First-principles data

ScGe2SbSe5 (#8) / r²SCAN / average electron effective mass 0.18 m_e
RbScTe2 (#194) / GGA-PBEsol / average electron effective mass 0.59 m_e
Ag2ZnSiS2Te2 (#5) / r²SCAN / average electron effective mass 0.16 m_e
Rb2PuBr6 (#128) / r²SCAN+rVV10 / average electron effective mass 17.00 m_e
Al4V2O9 (P-3c1) / r²SCAN+U / average electron effective mass 5.90 m_e
LaYZn2As2O2 (#99) / r²SCAN / average electron effective mass 0.27 m_e
WMoS3Se, sheet, +1% uniaxial strain in its plane, at right angles to a shortest lattice vector / revTPSS / average electron effective mass 0.39 m_e
AgAl2S3I (#8) / r²SCAN / average electron effective mass 0.27 m_e
Ba4US6 (#167) / r²SCAN+rVV10 / average electron effective mass 3.90 m_e
RbKSeS (#156) / rMS-RPBEl / average electron effective mass 0.48 m_e
Cs3TlCl4 (#139) / r²SCAN+D3(BJ)-ATM / average electron effective mass 0.81 m_e
Pb2Br3F (#12) / r²SCAN+rVV10 / average electron effective mass 0.68 m_e
Cd2Zn2SSe3 (#156) / TASK / average electron effective mass 0.18 m_e
Al5N3As2 (C2) / r²SCAN+D3(BJ)-ATM+SOC / average electron effective mass 0.30 m_e
YAg5S4 (#71) / r²SCAN / average electron effective mass 0.19 m_e
potassium aluminate (#194) / GGA-PBEsol / average electron effective mass 0.44 m_e
Cs2KMg2Br7 (#139) / r²SCAN+rVV10 / average electron effective mass 0.44 m_e
wolframite-type gallium tantalate / LDA / average electron effective mass 0.91 m_e
K2CdGeS4 (#5) / GGA-PBEsol / average electron effective mass 0.34 m_e
La2Th2O7 (#115) / r²SCAN / average electron effective mass 0.93 m_e
Cs3KAu2O (#71) / r²SCAN / average electron effective mass 0.55 m_e
Li2NiCl5 (#63) / r²SCAN+U+rVV10 / average electron effective mass 1.60 m_e
MnO(SO4) (#62) / r²SCAN+U / average electron effective mass 1.40 m_e
zircon-type ScVO4 (I41/amd) / r²SCAN / average electron effective mass 1.20 m_e
CsZnInCl6 (#149) / mTASK / average electron effective mass 2.49 m_e
Ca2HgZnS4 (#160) / r²SCAN / average electron effective mass 0.22 m_e
Pb2HfTiO6 (#44) / HSE06 / average electron effective mass 0.39 m_e
C18H18Cl2N2O2 (#2) / r²SCAN+rVV10 / average electron effective mass 3.70 m_e
PtN2S2 (#12) / r²SCAN+rVV10 / average electron effective mass 0.75 m_e
Rb2SiH6 (#225) / LDA / average electron effective mass 0.42 m_e
NaSmTe2 (R-3m) / r²SCAN+rVV10 / average electron effective mass 0.44 m_e
BaMg2BiSb (#156) / r²SCAN+rVV10 / average electron effective mass 0.35 m_e